Compound & Space group & Functional & Remark & Net magnetic moment [μB per formula unit] \\
\hline
Cs$_2$Mo$_3$AsS$_2$ & Amm2, orthorhombic & DFT (PBEsol) & - & 0.00 \\
MoCoNi2 & F-43m & r2SCAN meta-GGA & another spin order may be lower & 1.81 \\
MoNi3 & Pm-3m & DFT (PBEsol) & another spin order may be lower & 1.75 \\
intermetallic Lu$_4$Y$_2$Os$_9$Al$_3$ & R$\bar{3}$m, rhombohedral & r2SCAN meta-GGA & - & 3.94 \\
hafnium titanium oxide Hf$_2$TiO$_6$ & P2$_1$/c, monoclinic & HSE06 hybrid DFT & - & 0.00 \\
intermetallic ZrFe$_2$In & P4/mmm, tetragonal & DFT-LDA & another spin order may be lower & 0.87 \\
intermetallic MnMo$_5$ & Cmmm, orthorhombic & DFT (PBEsol) & not the ground state & 1.11 \\
sodium manganese chromium telluride Na$_3$MnCr$_2$Te$_6$ & C2/m, monoclinic & r²SCAN+rVV10 & - & 10.01 \\
intermetallic ScZrFe$_{10}$ & Pmmm, orthorhombic & r2SCAN meta-GGA & - & 22.88 \\
La2RuCuSb4 & P-4m2 & DFT (PBE) & - & 0.36 \\
intermetallic VRuCuAu & Pmmm, orthorhombic & WC & another spin order may be lower & 0.98 \\
LiMnPd14S16 & P1 & r2SCAN meta-GGA & - & 0.00 \\
strontium scandium tin oxide Sr$_2$ScSnO$_6$ & Fm$\bar{3}$m, cubic & r2SCAN meta-GGA & - & 1.0 \\
intermetallic SrScSn & Pnma, orthorhombic & r2SCAN meta-GGA & - & 1.00 \\
lithium gold oxide Li$_3$AuO & Pm$\bar{3}$m, cubic & r²SCANh & - & 0.00 \\
CaGeP$_2$ & I$\bar{4}$2d, tetragonal & r2SCAN meta-GGA & - & 0.00 \\
intermetallic Mn$_5$Fe$_4$Pd & P4/mmm, tetragonal & DFT-LDA & another spin order may be lower & 15.84 \\
Hf2Co2Ir & P4/mbm & r2SCAN meta-GGA & - & 0.00 \\
Na3LaOs2Si2O12 & C2 & HSE06 hybrid DFT & - & 0.00 \\
rubidium carbide RbC$_6$ & P6/mmm, hexagonal & r2SCAN meta-GGA & - & 0.00 \\
strontium cobalt hydride SrCo$_2$H$_6$ & P6$_3$/mcm, hexagonal & r2SCAN meta-GGA & the magnetic order is undecided & 2.00 \\
intermetallic FePtNi$_2$ & Pmma, orthorhombic & RPBE & another spin order may be lower & 4.81 \\
scandium gallium oxide Sc$_3$Ga$_5$O$_{12}$ & Ia$\bar{3}$d, cubic & r2SCAN meta-GGA & - & 0.00 \\
intermetallic Zr$_6$Pd$_{16}$Al$_7$ & Fm$\bar{3}$m, cubic & DFT-LDA & - & 0.00 \\